Calculated properties

C49 titanium disilicide | r²SCAN | electron-phonon resistivity at 300 K 17.0 μΩ cm; vs lab value: resistivity = 123 μΩ cm (C49)
MgTaAu₂ intermetallic (P4/mmm, no. 123) | r²SCAN | electron-phonon resistivity at 300 K 15.9 μΩ cm